First-principles data

| crystal | space group | functional | result |
|---|---|---|---|
| BaAg4Cu3F12 | Im-3 | r2SCAN+U | depth of the other spin channel's band edge below the valence band maximum 0.06 eV; spin splitting between the conduction band edges 0.33 eV |
| IrCrCe2P2O2 | #115 | r²SCAN | 5d-projected local density of states at the Fermi level per eV per cerium atom 0.14; 4f-projected local density of states at the Fermi level per eV per cerium atom 1.95; 3d-projected local density of states at the Fermi level per eV per chromium atom 0.35; 5d-projected local density of states at the Fermi level per eV per iridium atom 0.39; 3p-projected local density of states at the Fermi level per eV per phosphorus atom 0.16; 2p-projected local density of states at the Fermi level per eV per oxygen atom 0.038 |